Computed values

- hexagonal gold vanadium selenide AuVSe2 (space group P63/mmc): r2SCAN mean electron effective mass 1.00 electron masses
- triclinic C12H10Cl2HgN2O4 (space group P-1), -1.5% biaxial strain in the (001) plane: HSE06+D3 mean electron effective mass 4.53 electron masses